Compound; Symmetry; System; Method; Result
La₂FePdO₆; C2/m; -; r²SCAN+U; "average Bader charge of La 2.16 e; average Bader charge of Fe 1.89 e; average Bader charge of Pd 1.21 e; average Bader charge of O -1.23 e"
RuN₂; Pnnm; -; r2SCAN meta-GGA; "magnitude of the N quadrupole coupling constant 1.94 MHz; frequency of the uppermost N NQR line 1.89 MHz"
C₁₀H₁₆O₄S₂; P1̄; -; r²SCAN+rVV10; "energy above the convex hull 146 meV/atom; cohesive energy per atom 4.46 eV per atom; ρ 1.55 g cm⁻³"
KBiS₂ (101̄1)/Bi₂Te₂S (0001); -; -; r²SCAN+rVV10; "work of separation 0.20 J/m^2; shortest interatomic distance across the interface 3.48 Å"
Bi₂Si₃O₉; P6₃/m; H interstitial defect, at the defect's most favorable μ limit; r²SCAN with HSE06 band edges; "formation energy E_f of the defect with charge +1 for a Fermi level at the top of the valence band -1.65 eV; formation energy E_f of the defect with charge -1 for a Fermi level at the top of the valence band 5.45 eV"
Mg₃₀CrVO₃₂; P4/mmm; -; r²SCAN+U; "Mg–O nearest-neighbor distance 1.99 Å; Cr–O nearest-neighbor distance 2.10 Å; V–O nearest-neighbor distance 2.14 Å"
AgCuHgSiS₄(103) surface; I4̄; -; r2SCAN meta-GGA; E_surf 0.42 J/m^2
Ag2BiV3S6; P-62m; -; r2SCAN meta-GGA; resistivity × MFP, worst axis 95.7 ×10⁻¹⁶ Ω m²